Calculated properties

r²SCAN gives the (101) surface of La2Co3NiP4 [P-4m2] (ending in CoP over Co) a work function φ of 4.77 eV.

r²SCAN gives a (101)-oriented surface of LaCuAl3 [I4mm] (a half-occupied layer of La termination above Al and Cu) a work function φ of 3.12 eV.

r²SCAN gives a (110)-oriented surface of PaPt5 [F-43m] (PaPt3 termination above 2 Pt) a work function φ of 4.19 eV.

r2SCAN+rVV10 predicts that the (010) surface of La4AsP3 [Cmmm] (ending in La2AsP over La2P2) has a work function φ of 3.91 eV.